monoclinic HfSi3O8 (P2/m, #10)
functional: GGA-PBEsol
cell volume V (12 atoms): 108.6 Å³

MoInOF2 (P4/mmm)
functional: vdW-DF-cx
unit cell volume: 72.04 Å³
number of atoms in the cell: 5